Crystal; Symmetry; Functional; Swelling on filling with K [%]; Mean voltage on filling with K [V]; Mean binding energy of K in the voids [eV per atom]; Energy above rivals once filled with K [meV per atom]; Size of the change of volume for each K atom added [Å³]
VMoF6; Fm-3m; r²SCAN+U; 10.6; 2.72; 2.72; 31; 13.4